Computed values

Within r2SCAN, CrMo₂S₄ (C2/c) is found to have a theoretical whole band gap of the insulating spin of 0.59 eV.